formula, symmetry, case, functional, mean NN distance [angstrom], distance between the top and bottom atomic planes of the slab [angstrom], shortest interatomic distance d_min [angstrom]
monoclinic SrCaAg (110), "C2/m, No. 12", 12.1 Å film, DFT (r2SCAN), 3.100, 11.21, 2.940